DFT results

| Crystal | Symmetry | Functional | Result |
|---|---|---|---|
| beta-GaSe | P63/mmc | r2SCAN+rVV10 | Ga root mean square displacement (1D RMSD) at 0 K 0.045 Å; Se root mean square displacement (1D RMSD) at 0 K 0.043 Å |
| C17H15N3O4S | P-1 | r2SCAN+rVV10 | hole effective mass mh* at 4° to the [1−10] axis 1.5 m_e; hole effective mass mh* at 11° to the [110] axis 39 m_e |
| NaTlF4 | P3_121 | r2SCAN meta-GGA | powder SHG coefficient 0.02 pm/V; maximum SHG coefficient d for parallel pump and harmonic polarizations 0.03 pm/V; Miller δ 0.004 pm/V |
| Bi2ZrS5 | Cmcm | r2SCAN shifted to the HSE06 gap + spin-orbit coupling | calculated absorption onset energy minus bandgap 0.20 eV; absorption threshold for vertical transitions at α = 10 μm⁻¹ 1.94 eV; α_direct at λ = 589 nm 16 per μm; ideal solar cell efficiency for a 0.5 μm thick absorber with direct absorption only 24.6 % |